DFT results

Compound  Space group  Theory  Result
Ga2InAsSb2  I-4m2  MACE-MPA-0 (machine-learned potential)  cell volume 289.2 Å³; number of formula units Z 2; volume per atom 24.10 Å³
Hg3O  #152  r²SCAN+D4  unit cell volume 245.9 Å³; number of formula units Z 3